Computed values

r²SCAN with HSE06 band edges run on alpha-BaCu₂Se₂, N_Se, Wyckoff position 4c at (0.34, 0.25, 0.46), growth conditions giving the defect its lowest formation energy (remark: further charges may be stable) finished: E_form (EF at midgap) = 3.34 eV
LDA run on Zn4HgSeTe4 (I4mm) finished: ΔEf = -0.18 eV per atom
r2SCAN run on CuSn₂ (Pnma) finished: V/N = 21.4 A^3/atom
r²SCAN+rVV10 run on MnHfSe₄ (P2/m), at T = 600 K finished: κph = 2.4 W/(m·K), kL (no isotope scattering) = 2.4 W/(m·K), κL at 100 nm grain size = 1.8 W/(m·K), thermal diffusivity of the lattice = 1.4 mm²/s, constant-volume volumetric heat capacity ρc_v = 1.76 MJ/(m³ K), heat-capacity-weighted anharmonic phonon linewidth as a percentage of frequency = 4.1
PBEsol run on V₃CP (Cmcm) finished: total magnetic moment per atom = 0.00 μ_B/atom
r²SCAN with HSE06 band edges run on La₂MoO₆ (I4₁/acd), N_O, Wyckoff site 32g, x = 0.17, y = 0.08, z = 0.84, growth conditions minimizing the defect's E_form (remark: further charges may be stable) finished: E_f(q = +3, EF = E_VBM) = -0.28 eV, E_f(q = -1, EF = E_VBM) = 4.22 eV
r2SCAN run on CaLa₂ZrO₆ (R3), at T = 300 K finished: cubic anharmonicity of the forces at classical thermal amplitudes as a percentage of the harmonic term = 15, four-phonon percentage of the total scattering rate of heat-carrying phonons = 4, off-diagonal contribution to lattice thermal conductivity in percent = 7
r2SCAN run on amorphous Al90Nb10 oxide (remark: a learned potential made the glass) finished: static relative permittivity = 9.532
r²SCAN+rVV10 run on Lu(HSeO₃)(SeO₃)·2H₂O (P2₁2₁2₁) finished: number of electrons in occupied 5d states per Lu atom = 1.2, normalized first moment of the occupied Lu 5d projected density of states about the VBM = -3.26 eV, number of electrons in occupied 4f states per Lu atom = 14, normalized first moment of the occupied Lu 4f projected density of states about the VBM = -1.63 eV, number of electrons in occupied 1s states per H atom = 0.4, normalized first moment of the occupied H 1s projected density of states about the VBM = -6.38 eV
HSE06 run on (H3O)2SO4·6H2O (Cc) finished: computed minimum direct energy gap = 7.20 eV, computed electronic band gap Eg with SOC included = 7.15 eV
r²SCAN+U run on CoTeO3 (Pnma) finished: size of the spin moment per cobalt atom with spin-orbit interaction included = 2.61 μB
PBEsol run on TiCuNiGa (F4̄3m) finished: ΔEf = -0.45 eV per atom
r²SCAN+rVV10 run on non-crystalline GeTeSe (atomic ratio Ge:Te:Se = 18:72:10) (remark: a learned potential made the glass; its conductivities tend to be high) finished: Cahill minimum lattice thermal conductivity at room temperature = 0.23 W/(m·K), high-temperature minimum thermal conductivity (Cahill model) = 0.23 W/(m·K), speed of sound (longitudinal) = 2.18 km s⁻¹, shear wave velocity = 1.17 km s⁻¹
r²SCAN+D4 run on Ca3Sb2S4Te2 (R-3m), As substituting for S (next to 3 Ca and 3 Sb), 1 in 16 finished: energy of substitution = 2.04 eV
r²SCAN+rVV10 run on In₂Bi (P6₃/mmc) finished: Im ε_inter at ħω = 0.5 eV = 125, Im ε_inter at ħω = 0.75 eV = 97, Im ε_inter at ħω = 1 eV = 73, Im ε_inter at ħω = 1.25 eV = 55, Im ε_inter at ħω = 1.5 eV = 40, Im ε_inter at ħω = 2 eV = 32
r²SCAN with spin–orbit coupling run on double perovskite Cs₂NaBiF₆, holes in the valence band (remark: The holes are so heavy that they may hop rather than move in bands, which the calculation assumes) finished: Seebeck coefficient at 600 K and a carrier concentration of 1e+18 cm⁻³ = 827 μV/K, Seebeck coefficient at 600 K and a carrier concentration of 1e+19 cm⁻³ = 629 μV/K, Seebeck coefficient at 600 K and a carrier concentration of 1e+20 cm⁻³ = 430 μV/K, Seebeck coefficient at 600 K and a carrier concentration of 1e+21 cm⁻³ = 227 μV/K